Calculated properties

1. K3Ce2InS6 (potassium cerium indium sulfide) (C2/m, #12): r²SCAN+rVV10 shifted to the HSE06 gap refractive index at long wavelengths 2.05, electronic permittivity 4.20, refractive index at 589 nm 2.11, birefringence at long wavelengths 0.103, birefringence at 589 nm 0.125, onset of direct absorption at 1 per μm 2.58 eV
2. Ni6BBi2 (Fm-3m, #225): r2SCAN bulk modulus 148 GPa
3. Cu-Ag-Ga compound Cu3Ag2Ga8 (P2/m, #10): r2SCAN mean Bader basin volume (Cu) 13.3 Å³, mean Bader basin volume (Ag) 20.3 Å³, mean Bader basin volume (Ga) 16.8 Å³
4. C14H30O22S2Zn (P-1, #2): r²SCAN+rVV10 energy above hull 94 meV/atom, cohesive energy 4.44 eV/atom, density 1.81 g/cm³